Computed values

formula, space group, method, result
monoclinic K2MnBr2F4, C2/m, r2SCAN+U, conventional cell volume 383.6 Å³; number of atoms in the cell 18
cubic Gd6Ga2CO, Fm-3m, HSE, volume of the unit cell (40 atoms) 910.4 Å³
orthorhombic UFeSi2, Pnma, r²SCAN, volume of the conventional unit cell 260.3 Å³; number of formula units Z 4
orthorhombic thallium tetrathiophosphate, Pnma, r2SCAN+rVV10, volume of the unit cell 847.0 Å³; number of formula units Z 4; volume per atom 26.47 Å³
rhombohedral aluminum selenide, R-3c, r²SCAN, conventional cell volume (hexagonal axes) 616.2 Å³; number of formula units Z 6
AuInSn2, P4mm, r²SCAN, cell volume (Z = 1) 96.12 Å³; volume per atom 24.03 Å³
tetragonal AuCuIn2Se4, I-4, BEEF-vdW, volume of the unit cell 443.8 Å³; number of atoms in the cell 16
orthorhombic TaNbV2O10, Amm2, GGA-PBEsol, volume of the conventional unit cell 432.0 Å³; number of atoms in the cell 28